{"formula": "wurtzite CdS", "sg": "P63mc", "xc": "revPBE", "remark": "the highest of several in any direction", "long-wavelength LO phonon frequency ω_LO [1/cm]": 272, "measured": "zone-centre LO phonon = 307 cm⁻¹ (wurtzite, E1, Raman spectroscopy)"}